Y2AsO [R-3m] by r2SCAN meta-GGA -> mass density 5.90 g/cc, energy relative to competing phases 279 meV/atom, crystal binding energy relative to isolated atoms 5.73 eV per atom, Fermi-level density of states 0.36 per eV per atom
DyCuSb2 [P4/nmm] by r2SCAN meta-GGA -> mass density 8.60 g/cc
CuCdZnAlTe₄ [I4̄] by r2SCAN meta-GGA -> mass density 5.48 g/cc, energy relative to competing phases 8 meV/atom, crystal binding energy relative to isolated atoms 2.88 eV per atom
CoAl(BO3)2 [R-3] by r2SCAN+U -> mass density 4.28 g/cc, energy relative to competing phases 30 meV/atom
U₃Co₄Ge₇ [I4/mmm] by r2SCAN meta-GGA -> mass density 10.3 g/cc
Sc₂AsSe [P6₃/mmc] by r2SCAN meta-GGA -> mass density 4.91 g/cc, energy relative to competing phases -12 meV/atom, crystal binding energy relative to isolated atoms 5.13 eV per atom, Fermi-level density of states 0.53 per eV per atom
PbHf₁₅O₃₂ [Im3̄m] by r2SCAN meta-GGA -> mass density 10.91 g/cc, energy relative to competing phases 91 meV/atom
Cu₄HfO₄ [Pcca] by r2SCAN+rVV10 -> mass density 7.29 g/cc, energy relative to competing phases 99 meV/atom, crystal binding energy relative to isolated atoms 5.39 eV per atom
Pd₅C₃Bi [Amm2] by r2SCAN meta-GGA -> mass density 10.33 g/cc, energy relative to competing phases 844 meV/atom, crystal binding energy relative to isolated atoms 4.36 eV per atom, Fermi-level density of states 0.42 per eV per atom
borazine (B₃N₃H₆) by r2SCAN+rVV10 -> mass density 1.23 g/cc, energy relative to competing phases 125 meV/atom, crystal binding energy relative to isolated atoms 4.52 eV per atom [measured: density = 1.115 g/cm³ (tetragonal, 115 K, calculated from lattice parameters)]
La₂Ru₂Si₂C [C2/m] by DFT (PBEsol) -> mass density 7.05 g/cc, energy relative to competing phases -14 meV/atom, Fermi-level density of states 0.36 per eV per atom
SrCaZnBiAs [Cmc21] by r2SCAN meta-GGA -> mass density 5.654 g/cc, mean nearest-neighbour distance 2.857 Å, lattice parameter a 4.463 Å, unit cell dimension b 17.75 Å, cell parameter along the c axis 7.075 Å, mean nearest-neighbour (NN) distance of arsenic for a coordination number of 2 2.669 Å
amorphous Y62Zr23La15 oxide by r2SCAN+rVV10 (remark: a learned potential made the glass) -> ρ 5.307 g/cc, Young's modulus of elasticity 116.659 GPa, ⟨CN_cation⟩ 6.252, average bond distance 2.278 Å, energy of formation from the elements -3.772 eV per atom
NiAlS₂ [I2₁2₁2₁] by r2SCAN meta-GGA -> mass density 3.50 g/cc, energy relative to competing phases 52 meV/atom, crystal binding energy relative to isolated atoms 4.40 eV per atom
amorphous Si78Mg22 oxide by r2SCAN+rVV10 (remark: a learned potential made the glass) -> ρ 2.31 g/cc
In3Ga2Sn2 [C2/m] by r2SCAN meta-GGA -> mass density 6.86 g/cc
Al₂PbZrO₆ [R3], ordered R3 structure with 54% unlike-atom pairs by r2SCAN meta-GGA -> mass density 6.734 g/cc, mean nearest-neighbour distance 1.972 Å, lattice parameter a 5.251 Å, cell parameter along the c axis 27.78 Å
FeTa metallic glass (atomic ratio Fe:Ta = 90:10) by r2SCAN meta-GGA (remark: a learned potential made the glass) -> ρ 8.979 g/cc, average CN 12.7, average bond distance 2.633 Å, energy of formation from the elements 0.138 eV per atom
Sc₄CuAg₃ [Im3̄m] by DFT (PBEsol) -> mass density 6.280 g/cc, mean nearest-neighbour distance 2.898 Å, lattice parameter a 6.693 Å, mean nearest-neighbour (NN) distance of silver for a coordination number of 8 2.898 Å, mean nearest-neighbour (NN) distance of copper for a coordination number of 8 2.898 Å
Zn2OSe [P21] by r2SCAN+rVV10 -> mass density 5.52 g/cc, energy relative to competing phases 46 meV/atom, crystal binding energy relative to isolated atoms 3.43 eV per atom
LiY₂AlB₈ [Amm2] by DFT (PBEsol) -> mass density 4.17 g/cc, energy relative to competing phases 32 meV/atom, Fermi-level density of states 0.15 per eV per atom
ordered Cr₂Sn₀.₅Ge₀.₅C [P6̄m2] by r2SCAN meta-GGA -> mass density 6.85 g/cc
YNi₄PSe₄ [P3] by r2SCAN+rVV10 -> mass density 5.88 g/cc, energy relative to competing phases 59 meV/atom, crystal binding energy relative to isolated atoms 4.65 eV per atom, Fermi-level density of states 0.47 per eV per atom
W₂RuC [P6₃/mmc] by r2SCAN meta-GGA -> mass density 15.66 g/cc, energy relative to competing phases 233 meV/atom, crystal binding energy relative to isolated atoms 7.33 eV per atom, Fermi-level density of states 0.57 per eV per atom